First-principles data

At the DFT-r2SCAN level, RuOs$_3$Si$_4$ [R3] shows a magnetic moment of 0.00 μB/formula unit.
At the DFT-r2SCAN level, MnPd9Pt2 [P4/mmm] shows a magnetic moment of 7.76 μB/formula unit.
At the DFT-PBEsol level, MnFeCo$_{20}$Cu$_2$ [Amm2] (remark: doubtful; another spin order may be lower) shows a magnetic moment of 29.73 μB/formula unit.
At the DFT-r2SCAN level, BaAl$_2$TeO$_6$ [Pc] shows a magnetic moment of 0.00 μB/formula unit.
At the DFT-HSE06 level, Th$_2$COF$_2$ [P$\bar{4}$m2] shows a magnetic moment of 0.00 μB/formula unit.
According to mTASK, RbCr5S8 [C2/m] (remark: other calculations of this phase find no net moment) has a magnetic moment of 15.00 μB/formula unit.
According to r²SCAN+U, Cu$_3$O$_4$ [P2$_1$/c] has a magnetic moment of 0.00 μB/formula unit.
At the r²SCAN+rVV10 level, Hf$_5$AgSn$_3$ [P6$_3$/mcm] shows a magnetic moment of 0.00 μB/formula unit.
At the r²SCAN+D4 level, AgSe [R$\bar{3}$m] shows a magnetic moment of 0.00 μB/formula unit.